DFT results

Formula & Symmetry & Case & Theory & Remark & Result \\
\hline
Wadsley–Roth Nb$_{9}$O$_{21}$(PO$_{4}$) & I$\bar{4}$, no. 82 & manganese-on-niobium substitution, at (x, y, z) = (0.11, 0.22, -0.01), Wyckoff 8g & r2SCAN with HSE06 band edges & further charges may be stable; By its imaginary polar vibration the perfect crystal would distort at 0 K, and these numbers are for the undistorted form & double acceptor level (-2/-1) above E$_{v}$ 2.64 eV \\
Nd2CdGe2 & P4/mbm & - & r2SCAN meta-GGA & - & principal component of the electric field gradient at the cadmium site -3.65 ×10²¹ V/m²; Cd-site field-gradient asymmetry parameter 0.00; principal component of the electric field gradient at the germanium site -11.2 ×10²¹ V/m²; Ge-site field-gradient asymmetry parameter 0.31; magnitude of e²qQ/h at the Ge site 53.3 MHz; highest-frequency Ge NQR line 8.81 MHz \\